Calculated properties

| formula | space group | method | remark | magnetic moment [μB/formula unit] |
|---|---|---|---|---|
| tetragonal Sc4Fe2O | I4/mmm, No. 139 | r²SCAN | another spin order may be lower | 2.04 |
| β-NpBr3 | - | r²SCAN+rVV10 | - | 0.00 |
| cubic Sr2HfFeO6 | Fm-3m, No. 225 | HSE12 | other calculations of this phase find no net moment | 2.0 |
| tetragonal Si(CN2)2 | I4122, No. 98 | r²SCAN | - | 0.00 |